Computed values

At the r²SCAN level, Ba₃Si₂As₄ in C2/c shows a cell volume V of 1106 Å³ and a number of formula units Z of 4.